Calculated properties

When TlAgBeBr4 [P21/m] is calculated with r²SCAN+rVV10, the field gradient Vzz (Tl) is -4.64 ×10²¹ V/m², the field gradient's asymmetry (Tl) is 0.77, the field gradient Vzz (Ag) is -5.65 ×10²¹ V/m², the field gradient's asymmetry (Ag) is 0.32, the field gradient Vzz (Be) is -0.06 ×10²¹ V/m² and the field gradient's asymmetry (Be) is 0.72.
When La4CoSn [C2/m] is calculated with r²SCAN, the formation energy is -0.37 eV per atom.
When NaCdIrH6 [F-43m] (under 5 GPa pressure) is calculated with PET-OMat-S (machine-learned potential), the volume is 8.8 Å³ per atom.
We ran r²SCAN+U on KFePO4 [P21/c] and found that its mean Bader charge (K) is 0.88 e, its mean Bader charge (Fe) is 1.48 e, its mean Bader charge (P) is 3.86 e and its mean Bader charge (O) is -1.56 e.
When Ta2Ru6B [Fm-3m] is calculated with r²SCAN, the mean Bader basin volume (Ta) is 12.8 Å³, the mean Bader basin volume (Ru) is 15.3 Å³ and the mean Bader basin volume (B) is 5.8 Å³.
When Bi3SbO7 [P-1] is calculated with perturbation theory (r²SCAN), the electronic permittivity, as AMSET was given it is 5.3.
We ran GGA-PBEsol on RhPb2 [Fm-3m] and found that its elastic constant C44 is 20.35 GPa, its Poisson's ratio (Hill average) is 0.369, its longitudinal speed of sound in a polycrystal is 3.182 km/s, its transverse speed of sound in a polycrystal is 1.451 km/s and its elastic Debye temperature is 169.4 K.
We ran r²SCAN+rVV10 on ordered CdTe0.2Se0.8 [P3m1] and found that its shear modulus is 13.7 GPa, its Young's modulus is 37.8 GPa, its Poisson ratio is 0.38, its density is 5.64 g/cm³, its hydrostatic bulk modulus is 51.0 GPa and its universal anisotropy index is 0.25.